First-principles data

Within PBE+D3(BJ), In2Te5 (Cmc21) is found to have a cell volume V (Z = 4) of 937.4 Å³.

Within r²SCAN, Ti7TaO16 (P-42m) is found to have a cell volume V (Z = 1) of 278.6 Å³.

NaAlSi (P4/nmm) was studied in PET-OMAD-S (machine-learned potential), where its cell volume V equals 123.3 Å³ and its number of atoms in the cell equals 6.

ScMg6LiO8 (Fm-3m) was studied in r²SCAN, where its cell volume V equals 607.4 Å³, its number of formula units Z equals 4 and its volume per atom equals 9.490 Å³.

Al2Fe2LaB (P4/mmm) was studied in r²SCAN, where its cell volume V equals 95.40 Å³ and its number of atoms in the cell equals 6.

Within r²SCAN+D3(BJ), Sr3Ba3O2S4 (Cm) is found to have a cell volume V (24 atoms) of 624.6 Å³.

Within LDA, AgHf (P4/nmm) is found to have a cell volume V of 72.61 Å³ and a number of formula units Z of 2.

Within r²SCAN, AlZnBaSi2 (I-4m2) is found to have a cell volume V (Z = 2) of 209.3 Å³.

Within r²SCAN, Al2Cu3Ca (P6/mmm) is found to have a cell volume V (6 atoms) of 96.36 Å³.

GeSb2S4 (R3m) was studied in LDA, where its cell volume V (hexagonal axes, Z = 3) equals 452.8 Å³.

Within MACE-MPA-0 (machine-learned potential), GaAlIn2O6 (R3) is found to have a cell volume V (hexagonal axes) of 329.8 Å³ and a number of formula units Z of 3.

Within PBEsol, Re4Ta3Si (Pmmm) is found to have a cell volume V of 122.4 Å³ and a number of atoms in the cell of 8.

tetragonal Fe2BaAs2 was studied in CHGNet 0.3.0 (machine-learned potential), where its cell volume V equals 201.2 Å³ and its number of atoms in the cell equals 10.

Within PET-OMat-S (machine-learned potential), VGaCGe (R3m) is found to have a cell volume V (hexagonal axes, 12 atoms) of 188.1 Å³ and a volume per atom of 15.68 Å³.

ThBi2O5 (C2/m) was studied in r²SCAN+U, where its cell volume V equals 264.5 Å³ and its number of atoms in the cell equals 16.

TiCs2O3 (Cmcm) was studied in r²SCAN+rVV10, where its cell volume V (Z = 4) equals 548.6 Å³.

HfZnMgS4 (P4122) was studied in r²SCAN+rVV10, where its cell volume V equals 565.3 Å³ and its number of formula units Z equals 4.

Within PBEsol, PbGe2C (R3m) is found to have a cell volume V (hexagonal axes, 12 atoms) of 247.6 Å³ and a volume per atom of 20.63 Å³.

Within PET-OMAD-S+D3(BJ) (machine-learned potential), BeSbSe3 (R-3) is found to have a cell volume V (hexagonal axes) of 618.5 Å³, a number of atoms in the cell of 30 and a volume per atom of 20.62 Å³.

Within MACE-MPA-0 (machine-learned potential), GaCoFeRu (P42/mmc) is found to have a cell volume V of 102.8 Å³ and a number of atoms in the cell of 8.

Within HSE06, Ga3CoY2 (Cm) is found to have a cell volume V of 228.5 Å³ and a number of atoms in the cell of 12.

Within r²SCAN, Ir2AlSi (P4/mmm) is found to have a cell volume V of 53.56 Å³ and a number of formula units Z of 1.

ReB3 (P-6m2) was studied in r²SCAN, where its cell volume V equals 33.60 Å³ and its number of atoms in the cell equals 4.

Within r²SCAN+D3(BJ), CaC4Se4 (I41/amd) is found to have a cell volume V of 959.7 Å³, a number of atoms in the cell of 36 and a volume per atom of 26.66 Å³.

Within MACE-MPA-0 (machine-learned potential), inverse Heusler Mn2CoAl (F-43m) is found to have a cell volume V (Z = 4) of 187.3 Å³.

AlNiAgMg (F-43m) was studied in PBEsol, where its cell volume V equals 232.5 Å³, its number of atoms in the cell equals 16 and its volume per atom equals 14.53 Å³.

W2TaTi (P4/mmm) was studied in LAK, where its cell volume V equals 68.45 Å³ and its number of atoms in the cell equals 4.

V6GeSi (Pm-3) was studied in PBEsol, where its cell volume V equals 102.2 Å³ and its number of formula units Z equals 1.

Ga2CuTe4 (I-42m) was studied in r²SCAN, where its cell volume V (Z = 2) equals 411.7 Å³.

Zr3S5Se (Cm) was studied in PET-MAD-S 1.6+D3(BJ) (machine-learned potential), where its cell volume V equals 418.2 Å³ and its number of atoms in the cell equals 18.

Ta2Se3 (P21/m) was studied in r²SCAN, where its cell volume V equals 203.4 Å³ and its number of atoms in the cell equals 10.

TaSiO4 (P1) was studied in r²SCAN, where its cell volume V equals 514.8 Å³, its number of atoms in the cell equals 36 and its volume per atom equals 14.30 Å³.